Simulation summary

According to r2SCAN meta-GGA, YScOSe₂ (P4/nmm) (300 K) has a frequency at 50% cumulative lattice thermal conductivity of 83 cm⁻¹ and a frequency at 90% cumulative lattice thermal conductivity of 387 cm⁻¹.
According to r2SCAN meta-GGA, BaZn₃(BO₃)₂F₂ (P3̄) (300 K) has a frequency at 50% cumulative lattice thermal conductivity of 56 cm⁻¹ and a frequency at 90% cumulative lattice thermal conductivity of 186 cm⁻¹.
According to r²SCAN+rVV10, Ba₂Zn₂P₃ (C2/m) (300 K) has a frequency at 50% cumulative lattice thermal conductivity of 39 cm⁻¹ and a frequency at 90% cumulative lattice thermal conductivity of 130 cm⁻¹.
At the r2SCAN meta-GGA level, SrCa₂WN₄ (Pmn2₁) (300 K) shows a frequency at 50% cumulative lattice thermal conductivity of 49 cm⁻¹ and a frequency at 90% cumulative lattice thermal conductivity of 143 cm⁻¹.
At the r2SCAN meta-GGA level, SrRuTeO₆ (P312) (600 K) shows a frequency at 50% cumulative lattice thermal conductivity of 67 cm⁻¹ and a frequency at 90% cumulative lattice thermal conductivity of 172 cm⁻¹.
According to r²SCAN+U, Ca₃MnO₄ (C2/m) (300 K) has a frequency at 50% cumulative lattice thermal conductivity of 94 cm⁻¹ and a frequency at 90% cumulative lattice thermal conductivity of 313 cm⁻¹.
According to r²SCAN+U, hexagonal perovskite RbNiCl₃ (300 K) has a frequency at 50% cumulative lattice thermal conductivity of 99 cm⁻¹ and a frequency at 90% cumulative lattice thermal conductivity of 193 cm⁻¹.
According to r2SCAN meta-GGA, Na2Er2O(BO3)2 (P21/c) (at 300 K) has a frequency at 50% cumulative lattice thermal conductivity of 45 cm⁻¹ and a frequency at 90% cumulative lattice thermal conductivity of 175 cm⁻¹.
At the r2SCAN meta-GGA level, Ca₂Sc₂Si₂O (I4/mmm) (300 K) shows a frequency at 50% cumulative lattice thermal conductivity of 77 cm⁻¹ and a frequency at 90% cumulative lattice thermal conductivity of 214 cm⁻¹.
According to r²SCAN+U, TiV₃O₈ (P1) (300 K) has a frequency at 50% cumulative lattice thermal conductivity of 83 cm⁻¹ and a frequency at 90% cumulative lattice thermal conductivity of 252 cm⁻¹.
According to r²SCAN+U, MgFeRhO4 (P4122) (at 600 K) has a frequency at 50% cumulative lattice thermal conductivity of 72 cm⁻¹ and a frequency at 90% cumulative lattice thermal conductivity of 141 cm⁻¹.
According to r²SCAN+rVV10, CuAlTe2 (I-42d) (at 600 K) has a frequency at 50% cumulative lattice thermal conductivity of 32 cm⁻¹ and a frequency at 90% cumulative lattice thermal conductivity of 80 cm⁻¹.
At the r2SCAN meta-GGA level, Chevrel-phase Mo₃Te₄ (600 K) shows a frequency at 50% cumulative lattice thermal conductivity of 23 cm⁻¹ and a frequency at 90% cumulative lattice thermal conductivity of 46 cm⁻¹.
According to r²SCAN+rVV10, Ag2ZnSnTeS3 (Cm) (at 300 K) has a frequency at 50% cumulative lattice thermal conductivity of 44 cm⁻¹ and a frequency at 90% cumulative lattice thermal conductivity of 130 cm⁻¹.
At the r²SCAN+rVV10 level, KAmSe₄ (P4/nbm) (300 K) shows a frequency at 50% cumulative lattice thermal conductivity of 41 cm⁻¹ and a frequency at 90% cumulative lattice thermal conductivity of 102 cm⁻¹.
According to r2SCAN meta-GGA, NdMnSbO (P4/nmm) (600 K) has a frequency at 50% cumulative lattice thermal conductivity of 55 cm⁻¹ and a frequency at 90% cumulative lattice thermal conductivity of 322 cm⁻¹.
At the r2SCAN meta-GGA level, Rb2PdF4 (P4/mmm) (at 300 K) shows a frequency at 50% cumulative lattice thermal conductivity of 36 cm⁻¹ and a frequency at 90% cumulative lattice thermal conductivity of 102 cm⁻¹.
At the r2SCAN meta-GGA level, ZnF₃ (R3̄c) (300 K) shows a frequency at 50% cumulative lattice thermal conductivity of 69 cm⁻¹ and a frequency at 90% cumulative lattice thermal conductivity of 274 cm⁻¹.
According to r²SCAN+U, NiFeO3 (R3) (at 300 K) has a frequency at 50% cumulative lattice thermal conductivity of 86 cm⁻¹ and a frequency at 90% cumulative lattice thermal conductivity of 188 cm⁻¹.
At the r²SCAN+U level, NiScGaO₄ (Imma) (300 K) shows a frequency at 50% cumulative lattice thermal conductivity of 75 cm⁻¹ and a frequency at 90% cumulative lattice thermal conductivity of 178 cm⁻¹.
At the r2SCAN meta-GGA level, FeTh₂S₅ (C2/c) (600 K) shows a frequency at 50% cumulative lattice thermal conductivity of 39 cm⁻¹ and a frequency at 90% cumulative lattice thermal conductivity of 101 cm⁻¹.
At the r2SCAN meta-GGA level, Y3RuO6 (R-3) (at 600 K) shows a frequency at 50% cumulative lattice thermal conductivity of 66 cm⁻¹ and a frequency at 90% cumulative lattice thermal conductivity of 183 cm⁻¹.
According to r2SCAN meta-GGA, Sr₃Mg₂Cu₂As₄ (P3̄m1) (600 K) has a frequency at 50% cumulative lattice thermal conductivity of 60 cm⁻¹ and a frequency at 90% cumulative lattice thermal conductivity of 130 cm⁻¹.
At the r²SCAN+U level, CoCO₃ (Pnma) (300 K) shows a frequency at 50% cumulative lattice thermal conductivity of 88 cm⁻¹ and a frequency at 90% cumulative lattice thermal conductivity of 199 cm⁻¹.
According to r2SCAN meta-GGA, γ-TiCu (P4/nmm) (at 600 K) has a frequency at 50% cumulative lattice thermal conductivity of 93 cm⁻¹ and a frequency at 90% cumulative lattice thermal conductivity of 209 cm⁻¹.
According to r²SCAN+rVV10, Ba₂Ca₂As₂O (I4/mmm) (300 K) has a frequency at 50% cumulative lattice thermal conductivity of 45 cm⁻¹ and a frequency at 90% cumulative lattice thermal conductivity of 220 cm⁻¹.
According to r²SCAN+rVV10, Al₃AsTe₃ (Cm) (300 K) has a frequency at 50% cumulative lattice thermal conductivity of 52 cm⁻¹ and a frequency at 90% cumulative lattice thermal conductivity of 96 cm⁻¹.
According to r²SCAN+rVV10, ZnInAlTe₄ (I4̄) (300 K) has a frequency at 50% cumulative lattice thermal conductivity of 31 cm⁻¹ and a frequency at 90% cumulative lattice thermal conductivity of 59 cm⁻¹.
At the r2SCAN meta-GGA level, zircon-type SmAsO₄ (300 K) shows a frequency at 50% cumulative lattice thermal conductivity of 64 cm⁻¹ and a frequency at 90% cumulative lattice thermal conductivity of 163 cm⁻¹.
According to r2SCAN meta-GGA, CaMgGeO4 (Pnma) (at 300 K) has a frequency at 50% cumulative lattice thermal conductivity of 69 cm⁻¹ and a frequency at 90% cumulative lattice thermal conductivity of 172 cm⁻¹.
According to r²SCAN+rVV10, Ca₂GeBr₆ (P3̄1m) (300 K) has a frequency at 50% cumulative lattice thermal conductivity of 33 cm⁻¹ and a frequency at 90% cumulative lattice thermal conductivity of 76 cm⁻¹.
At the r2SCAN meta-GGA level, Zn₈TeSe₇ (F4̄3m) (600 K) shows a frequency at 50% cumulative lattice thermal conductivity of 40 cm⁻¹ and a frequency at 90% cumulative lattice thermal conductivity of 95 cm⁻¹.